According to r2SCAN+rVV10, RhAuBi6 (C2/m, No. 12) has a PDOS(EF) of rhodium 4d orbitals per eV per atom of Rh of 0.66, a PDOS(EF) of gold 5d orbitals per eV per atom of Au of 0.19, a PDOS(EF) of bismuth 6s orbitals per eV per atom of Bi of 0.076 and a PDOS(EF) of bismuth 6p orbitals per eV per atom of Bi of 0.45.

At the hybrid DFT (HSE06) level, RaMnF6 (R-3m, No. 166) shows a computed energy gap of 5.36 eV.

At the DFT (r2SCAN) level, BaCuSi2P3(001) (P21/m, No. 11) (outermost layer Ba, subsurface 2 P) shows a surface formation energy of 0.63 J/m2.

At the DFT-PBEsol level, Ga replacing Sn in D019 Ti3Sn (P63/mmc, No. 194) (1 out of 6) shows a density of states within about 0.4 eV of the Fermi energy of 1.161 states/eV per atom.

At the r2SCAN+rVV10 level, Fm-3m Rb2Se(110) grown on P-4m2 Ga2AsP(100) [zincblende (110)] shows a work of separation W_sep of 0.68 J/m2, a shortest interatomic distance across the interface of 2.46 Å and an interfacial dipole shift of -2.71 eV.

At the DFT (r2SCAN) level, RuGe (Pm-3m, No. 221) shows a CIELAB lightness L* of 74, an a* coordinate in CIELAB color space of 0.00, a yellowness (b*) of -9 and a CIELAB chroma of 9.

According to DFT (r2SCAN), BaNb2O6 (barium metaniobate) (Pbam, No. 55) has a lattice parameter a of 6.128 Å, a lattice parameter b of 10.47 Å and a c-axis length of 3.898 Å.

At the DFT (r2SCAN) level, Ba2Mg3Zn (R-3m, No. 166) shows a mean atomic volume of 31.7 Å^3/atom.

At the SevenNet-0 (machine-learned potential) level, Ac2HfN2O2 (I4/mmm, No. 139) shows a lowest optical phonon frequency at Γ (imaginary shown as negative) of -36.30 cm⁻¹.

According to r2SCAN+U, Cu3GaV4O14 (P1, No. 1) has a magnetic moment of 0.09 μB/atom.

At the DFT (r2SCAN) level, Sc10Al3Sb3 (P-62m, No. 189) shows an electronic density of states at the Fermi level N(EF) of 0.66 per eV per atom.

According to DFT (r2SCAN), SrPd2In4 (Pnma, No. 62) has a computed energy gap of 0.00 eV.

According to hybrid DFT (HSE06), La on Hf's site next to Ti on Hf's site in HfZrO4 (Pc) (an ordered alloy) (remark: the host may rearrange around La_Hf–Ti_Hf(+2)) has a net spin magnetic moment ms at defect charge +2 of 3 Bohr magnetons.

According to PET-MAD-S 1.6 (machine-learned potential), Ca2HfZrSbP3 (Pm) (at 1 GPa) has a lowest optical phonon frequency at Γ (imaginary shown as negative) of 70.38 cm⁻¹.

According to DFT (r2SCAN), La3MnPt8 (R3m, No. 160) has a density of states at the Fermi level with spin-orbit coupling of 0.48 per eV per atom and a cohesive energy per atom with spin-orbit coupling (SOC) of 5.64 eV/atom.

At the DFT-PBEsol level, MgCN2 (magnesium carbodiimide) (R-3m, No. 166) shows a lowest optical phonon frequency at Γ (imaginary shown as negative) of 257.2 cm⁻¹ and a κ_lat ⊥ c at room temperature of 20.23 W m-1 K-1.

According to r2SCAN+rVV10, ThTaN3(101) (Pnma, No. 62) has a surface formation energy of 2.06 J/m2.

According to r2SCAN+rVV10, Rb6InP3 (P1) has a valence-band separation Ev1 − Ev2 of 0.00 eV.

According to r2SCAN+D4, BiAsO3 (P21/c) (remark: without LO-TO splitting) has an ω_max(Γ) of 762 cm⁻¹.

At the r2SCAN+SOC level, NbW4Mo(010) (Cmm2, No. 35) (t_film = 13.4 Å) shows a density of states within about 0.2 eV of the Fermi energy of 0.569 states/eV per atom.

According to DFT (r2SCAN), TaIrB3 (Cmcm, No. 63) has a real permittivity ε′ at 633 nm of 0.95 and an absorptive part ε2 of the complex permittivity for 633 nm light of 22.

According to hybrid DFT (HSE06), MgCdSe2 (Pmn21, No. 31) has a computed energy gap of 1.91 eV.

At the r2SCAN+rVV10 shifted to the HSE06 gap level, RbYSe2 (P63/mmc, No. 194) shows a long-wavelength limit of the optical refractive index n∞ of 2.24, an electronic dielectric constant of 5.03, an optical constant n at 589 nm of 2.38, a Δn (long-wavelength limit) of 0.089, a double refraction for 589 nm light of 0.121 and a Vd of 12.

At the r2SCAN+rVV10 level, C16H18S2 (P-1, No. 2) shows an elastic constant C24 of 0.2 GPa, an elastic constant C25 of 0.8 GPa, an elastic constant C26 of -0.9 GPa, an elastic constant C34 of -7.1 GPa, an elastic constant C35 of 6.3 GPa and an elastic constant C36 of -0.8 GPa.

According to r2SCAN+rVV10, Ta0.5Ba0.3Al0.2O1.85 glass (remark: a learned potential made the glass) has a volumetric mass density of 6.34 g/cm³.

According to hybrid DFT (HSE06), B on C's site next to interstitial F in 4H-SiC (P63mc) has a metastable (0/-) thermodynamic transition level above the valence band edge of 2.98 eV, a metastable (0/-) thermodynamic transition level below the conduction band edge of 0.16 eV, a metastable (-/2-) thermodynamic transition level above the valence band edge of 1.40 eV and a metastable (-/2-) thermodynamic transition level below the conduction band edge of 1.74 eV.

According to DFT (r2SCAN), Zr12TiAl3 (P4/mmm) has a main component Vzz of the EFG tensor at Ti of -1.63 ×10²¹ V/m², a quadrupole asymmetry parameter for titanium of 0.11, a magnitude of e²qQ/h at the Ti site of 9.74 MHz and a highest NQR transition frequency for Ti of 2.09 MHz.

At the DFT-PBEsol level, Cu2InAlSe4 (Aem2, No. 39) shows an optical reflectivity at a wavelength of 589 nm of 26.95 %, an optical constant n at 589 nm of 2.861, an optical extinction coefficient at a wavelength of 589 nm of 0.871, an optical constant n at 193 nm of 1.861 and an optical extinction coefficient at a wavelength of 193 nm of 2.244.

According to AM05, NiCu2In4 (R-3m, No. 166) (biaxially strained by +2% in the (0001) plane) has a density of states within about 0.2 eV of the Fermi energy of 0.434 states/eV per atom and a mean biaxial stress (tension positive) of 1.871 GPa.

According to DFT (r2SCAN), TiRuO4 (Cmmm, No. 65) has a modulus of rigidity of 110 GPa, a Young's modulus (Y) of 288 GPa, a Poisson ratio (ν) of 0.31, a crystal density of 5.59 g/cm³, a bulk modulus −V(∂P/∂V) of 249 GPa and an AU of 1.9.

At the DFT (r2SCAN) level, Ti4SiN2 (Cmcm, No. 63) shows a resistivity–mean free path product along the worst axis of 34.1 ×10⁻¹⁶ Ω m².

At the DFT (r2SCAN) level, NaAlNb(PO4)3 (R3c, No. 161) shows a hull distance of 0.0 meV atom⁻¹, an energy of cohesion of 5.77 eV/atom and a crystal density of 3.12 g/cm³.